Within PBEsol+DMFT, Co6TaW (No. 25) is found to have a Sommerfeld coefficient of 46.200 mJ/(mol K²).

Within PBEsol+DMFT, Co4Ga3Zn (No. 166) is found to have a Sommerfeld coefficient of 9.080 mJ/(mol K²).

Within PBEsol+DMFT, Cu2FeSn4 (No. 139) is found to have a Sommerfeld coefficient of 11.970 mJ/(mol K²).

Ir4Co5Ni (P-6m2) was studied in PBEsol+DMFT, where its Sommerfeld coefficient equals 122.2 mJ/(mol K²).

Ti6HfAl (P-6m2) was studied in PBEsol+DMFT, where its Sommerfeld coefficient equals 21.272 mJ/(mol K²).

CCo4Fe2Ge2 (No. 139) was studied in PBEsol+DMFT, where its Sommerfeld coefficient equals 35.316 mJ/(mol K²).

MnFeAl4 (P4/mmm) was studied in PBEsol+DMFT, where its Sommerfeld coefficient equals 32.652 mJ/(mol K²).

CaLaAuNi (Amm2) was studied in PBEsol+DMFT, where its Sommerfeld coefficient equals 7.640 mJ/(mol K²).

Within PBEsol+DMFT, O9Pb3RuTiZr (No. 38) (+1.2% biaxial strain in the (100) plane) is found to have a Sommerfeld coefficient of 29.87 mJ/(mol K²).

FeLa3Sb (No. 99) was studied in PBEsol+DMFT, where its Sommerfeld coefficient equals 10.450 mJ/(mol K²).

Within PBEsol+DMFT, a (001) film of HfSiTa (about 7 Å thick (on the ordered crystal's own axes), with Ti for the outermost Hf) is found to have a Sommerfeld coefficient of 6.438 mJ/(mol K²).

CoNb2Se6 (C2/m) was studied in PBEsol+DMFT, where its Sommerfeld coefficient equals 31.194 mJ/(mol K²).